Ir5Mn(100) surface [P2/m] (terminated by Mn over Ir) was studied in DFT (r2SCAN), where its WF equals 4.53 eV.
Within DFT (LDA), NbHfCN(11-20) surface [P3m1] (thickness t = 7.8 Å) is found to have a WF of 3.66 eV.
A Bi substitutional on Se (site 7 of 7) in a sheet of ordered SnS0.25Se1.75 (1 out of 21) was studied in SCAN+rVV10 (remark: doubtful), where its WF equals 5.81 eV.
Within DFT (r2SCAN), W5Ta7(061) surface [Cmmm] is found to have a WF of 4.83 eV.
Within optPBE-vdW, a thin (11-20)-oriented layer of ordered Hf0.5Ti0.5Ni (ca. 8 Å thick, in the ordered crystal's own setting) is found to have a WF of 4.06 eV.
Al23V4(0001) surface [P6_3/mmc] (terminated by 4 Al over 3 Al) was studied in DFT (r2SCAN), where its WF equals 4.43 eV.
Co2Sm3Ge4(100) surface [C2/m] was studied in DFT (r2SCAN), where its WF equals 2.78 eV.
Within DFT (r2SCAN), Y3Si5(001) surface [Fdd2] (terminated by 2 Si over 3 Y) is found to have a WF of 4.52 eV.
Within DFT (r2SCAN), V2TaMnO8(110) surface [Cmmm] (terminated by 2 O over MnTa) is found to have a WF of 6.28 eV.
The (010) surface of MgAg6Al3 [P21/m] was studied in DFT (r2SCAN), where its WF equals 4.44 eV.
SnAu2Mg(110) surface [Fm-3m] (thickness t = 7.1 Å) was studied in r²SCAN+SOC, where its WF equals 4.43 eV.
Within DFT (r2SCAN), Al6Ti7(01-12) surface [R-3m] is found to have a WF of 4.02 eV.